Simulation summary

* Sc6CoSn2 [P-62m]: GGA-PBE unit cell volume (Z = 1) 198.5 Å³
* Ga4PAs2Sb [P-4m2]: optB88-vdW volume of the unit cell 195.1 Å³, number of formula units Z 1
* In11Hf5 [P4mm]: GGA-PBEsol volume of the conventional unit cell 341.5 Å³, number of atoms in the cell 16
* Ga6Sr [Cmmm]: r²SCAN volume of the conventional unit cell 288.1 Å³, number of formula units Z 2
* Sn3V10Si3 [P-62m]: GGA-PBEsol unit cell volume 234.9 Å³, number of atoms in the cell 16, volume per atom 14.68 Å³
* Pt5Pd [P4/mmm]: MACE-MPA-0 (machine-learned potential) unit cell volume (Z = 1) 93.84 Å³
* Re4Os2Ir [Cmcm]: r²SCAN cell volume 402.4 Å³, number of formula units Z 4
* Ta5C3 [R-3m]: r²SCAN volume of the conventional unit cell (hexagonal axes, 24 atoms) 317.5 Å³